Al2MoTi3 (P-3m1)
functional: vdW-DF-cx
conventional cell volume (Z = 1): 94.28 Å³
volume per atom: 15.71 Å³

BaSi (Imma)
functional: N12
conventional cell volume: 212.4 Å³
number of formula units Z: 4

IrS2 (Pnma)
functional: PET-OMat (a learned potential that was trained on PBE), at its own relaxed structure and not DFT's
conventional cell volume (24 atoms): 411.1 Å³
volume per atom: 17.13 Å³

Al2Ge5O13 (P-1)
functional: r2SCAN+rVV10
conventional cell volume (Z = 4): 730.4 Å³